DFT results

Crystal, Symmetry, Theory, Remark, Result
Mo2C, Pnnm, r²SCAN, -, density of states at the Fermi level 0.56 per eV per atom
Pm-3m NbIr3 (100) deposited on Fm-3m LiI (100), -, r2SCAN+rVV10, this method failed a lab check: work of separation, work of interfacial separation 0.99 J/m2